Simulation summary

With DFT-HSE06, we obtain for AgRuCsH6 in Cm, #8 a calculated minimum direct energy gap of 3.10 eV and a calculated E_g (with SOC) of 2.07 eV.